Calculated properties

* CaHI (space group No. 129): r²SCAN+rVV10 largest principal effective mass of holes 2.23 m0, DOS effective mass md* for holes 1.11 m0, energy separation between the highest and second-highest valence bands at the VBM k-point 0.45 eV, smallest energy separation to the next band among states near the valence band maximum 0.33 eV